formula & symmetry & system & functional & CBM depth below vacuum [eV] \\
\hline
In6TeO12 & R-3 & (10-11) surface, ending in InO2 over In, from the bulk band edges & r2SCAN & 5.41 \\